DFT results

* CuN3 (I4_1/amd): r2SCAN+rVV10 n-type DOS effective mass 0.50 m_0, conduction-band effective DOS at 300 K 8.9e+18 cm^-3, CB1–CB2 separation 0.48 eV, hole effective mass 0.87 m_0, density-of-states mass md* for holes 1.4 m_0, valence band effective density of states Nv at 300 K 4e+19 cm^-3
* N2OZr2 (P1): r2SCAN n-type DOS effective mass 0.72 m_0, conduction-band effective DOS at 300 K 1.5e+19 cm^-3, CB1–CB2 separation 0.54 eV, hole effective mass 1.6 m_0, density-of-states mass md* for holes 2.5 m_0, valence band effective density of states Nv at 300 K 1e+20 cm^-3
* CrHO2Sr (P4/mmm): r2SCAN n-type DOS effective mass 2.7 m_0, conduction-band effective DOS at 300 K 1.1e+20 cm^-3, energy of the next same-spin conduction band above the lowest conduction band 1.36 eV, hole effective mass 2.9 m_0, density-of-states mass md* for holes 7.0 m_0, valence band effective density of states Nv at 300 K 4.6e+20 cm^-3
* F6LiRu (R-3): r2SCAN n-type DOS effective mass 15 m_0, conduction-band effective DOS at 300 K 1.5e+21 cm^-3, energy of the next same-spin conduction band above the lowest conduction band 0.00 eV, hole effective mass 6.7 m_0, density-of-states mass md* for holes 7.2 m_0, valence band effective density of states Nv at 300 K 4.9e+20 cm^-3
* O5SeZr (C2/c): r2SCAN n-type DOS effective mass 1.0 m_0, conduction-band effective DOS at 300 K 2.7e+19 cm^-3, CB1–CB2 separation 1.06 eV, hole effective mass 0.67 m_0, density-of-states mass md* for holes 9.0 m_0, valence band effective density of states Nv at 300 K 6.8e+20 cm^-3
* Fe2O9Sr3Te (P-3c1): r2SCAN+U n-type DOS effective mass 4.8 m_0, conduction-band effective DOS at 300 K 2.6e+20 cm^-3, energy of the next same-spin conduction band above the lowest conduction band 0.00 eV, hole effective mass 3.6 m_0, density-of-states mass md* for holes 5.5 m_0, valence band effective density of states Nv at 300 K 3.3e+20 cm^-3
* ordered RbAsSe1.5S0.5 (P1): r2SCAN+rVV10 n-type DOS effective mass 2.1 m_0, conduction-band effective DOS at 300 K 7.5e+19 cm^-3, CB1–CB2 separation 0.44 eV, hole effective mass 2.9 m_0, density-of-states mass md* for holes 6.0 m_0, valence band effective density of states Nv at 300 K 3.7e+20 cm^-3
* Br8Mn3Na2 (R-3m): r2SCAN+U+rVV10 n-type DOS effective mass 7.1 m_0, conduction-band effective DOS at 300 K 4.7e+20 cm^-3, energy of the next same-spin conduction band above the lowest conduction band 0.00 eV, hole effective mass 2.6 m_0, density-of-states mass md* for holes 7.2 m_0, valence band effective density of states Nv at 300 K 4.8e+20 cm^-3
* NaInUCl6 (P-31c): r2SCAN+U n-type DOS effective mass 17 m_0, conduction-band effective DOS at 300 K 1.7e+21 cm^-3, energy of the next same-spin conduction band above the lowest conduction band 0.00 eV, separation between the spin-up and spin-down conduction band minima 0.93 eV, hole effective mass 1.5 m_0, density-of-states mass md* for holes 0.90 m_0
* CsO5V2 (P2_1/c): r2SCAN+U n-type DOS effective mass 10 m_0, conduction-band effective DOS at 300 K 8.1e+20 cm^-3, energy of the next same-spin conduction band above the lowest conduction band 0.00 eV, hole effective mass 19 m_0, density-of-states mass md* for holes 11 m_0, valence band effective density of states Nv at 300 K 9.3e+20 cm^-3
* K4Ru2H7P4O18 (P21/c): r2SCAN n-type DOS effective mass 16 m_0, conduction-band effective DOS at 300 K 1.6e+21 cm^-3, energy of the next same-spin conduction band above the lowest conduction band 0.00 eV, separation between the spin-up and spin-down conduction band minima 1.53 eV, density-of-states mass md* for holes 16 m_0, valence band effective density of states Nv at 300 K 1.6e+21 cm^-3
* Cl5P (C2/m): r2SCAN+rVV10 n-type DOS effective mass 1.8 m_0, conduction-band effective DOS at 300 K 6.2e+19 cm^-3, CB1–CB2 separation 0.38 eV, hole effective mass 11 m_0, density-of-states mass md* for holes 14 m_0, valence band effective density of states Nv at 300 K 1.3e+21 cm^-3
* At2La2Si (P-3m1): r2SCAN+rVV10 n-type DOS effective mass 1.2 m_0, conduction-band effective DOS at 300 K 3.5e+19 cm^-3, CB1–CB2 separation 1.73 eV, hole effective mass 1.1 m_0, density-of-states mass md* for holes 4.9 m_0, valence band effective density of states Nv at 300 K 2.7e+20 cm^-3
* Na2PbGeCl6 (R3): r2SCAN+rVV10 n-type DOS effective mass 5.0 m_0, conduction-band effective DOS at 300 K 2.8e+20 cm^-3, CB1–CB2 separation 0.00 eV, hole effective mass 1.1 m_0, density-of-states mass md* for holes 1.1 m_0, valence band effective density of states Nv at 300 K 2.8e+19 cm^-3
* Br3CaLi (P2_1/m): r2SCAN+rVV10 n-type DOS effective mass 1.1 m_0, conduction-band effective DOS at 300 K 2.9e+19 cm^-3, CB1–CB2 separation 0.20 eV, hole effective mass 1.9 m_0, density-of-states mass md* for holes 2.1 m_0, valence band effective density of states Nv at 300 K 7.9e+19 cm^-3
* CaF6K2V (Fm-3m): r2SCAN+U n-type DOS effective mass 0.55 m_0, conduction-band effective DOS at 300 K 1e+19 cm^-3, energy of the next same-spin conduction band above the lowest conduction band 1.65 eV, hole effective mass 48 m_0, density-of-states mass md* for holes 24 m_0, valence band effective density of states Nv at 300 K 2.9e+21 cm^-3